Computed values

RuPt3 (P4/mmm, no. 123) / DFT-LDA / Fermi velocity averaged over the Fermi surface 3.929 10⁵ m/s
Ca4GaSn (C2/c, no. 15) / r2SCAN meta-GGA / 400–700 nm absorption cross section per volume of a sphere in water in the small-particle limit 27 μm²/μm³ / 700–1350 nm absorption cross section per volume of a sphere in water in the small-particle limit 6.5 μm²/μm³
FrNa2Li2CuP2 (C2/m) / BEEF-vdW / electron effective mass 0.27 m_e
Hf2NbTe2 (I4/mmm, no. 139) / r2SCAN+rVV10 / volume per atom 24.0 Å^3/atom
Ti2NbSiGe5 (C2, no. 5), under an applied pressure of 4 GPa / HSE06 hybrid DFT / volume per atom 15.0 Å^3/atom
ordered Na0.5Li0.5ZnH3 (C2/c, no. 15) / HSE06 hybrid DFT / computed energy gap 4.20 eV
Sc7InS5 (Cmcm, no. 63) / r2SCAN meta-GGA / formation enthalpy -1.74 eV per atom
Mg16Cr3S19 (I4/mmm) / r2SCAN meta-GGA / volume per atom 17.3 Å^3/atom
InSbSe (C2/m, no. 12) / G0W0 with spin-orbit coupling / computed energy gap 1.60 eV
ZrTeS4 (C2/m, no. 12) / PET-MAD-S 1.6+D3(BJ) (machine-learned potential) / frequency of the lowest Γ-point optical mode (negative values denote imaginary frequencies) 31.57 cm^-1
rock salt LuS (Fm-3m, no. 225) / PET-MAD-S 1.6 (machine-learned potential) / bulk modulus 105 GPa
C7H4N2O2S2 (P2_1/c, no. 14) / HSE06 hybrid DFT / computed minimum direct band gap 3.00 eV / computed fundamental gap including spin–orbit effects 2.94 eV
V2CAl (R-3m, no. 166) / HSE06 hybrid DFT / frequency of the lowest Γ-point optical mode (negative values denote imaginary frequencies) 179.5 cm^-1
W3Ta (P4/mmm, no. 123) / GGA-PBEsol / volume per atom 16.1 Å^3/atom
GaAsO3 (Cm) / r2SCAN meta-GGA / average partial charge on gallium by Bader partitioning 2.03 e / average partial charge on arsenic by Bader partitioning 1.80 e / average partial charge on oxygen by Bader partitioning -1.28 e
L12 PdCu3 (Pm-3m), at 300 K / r2SCAN meta-GGA / median phonon mean free path for heat conduction 7.6 nm / median speed of heat-carrying phonons 2.4 km/s / median phonon scattering time for heat-carrying modes 3.2 ps